cubic BaZrO$_{3}$ (Pm-3m) by vdW-DF-cx => conventional cell volume (5 atoms) 73.50 Å³